Crystal	Space group	Theory	Result
CdTiCl6	C2	PET-MAD-S 1.6+D3(BJ) (machine-learned potential)	unit cell volume 400.5 Å³; number of formula units Z 2
Li2CoBr4	Cmmm	r2SCAN+U	volume of the conventional unit cell (14 atoms) 323.0 Å³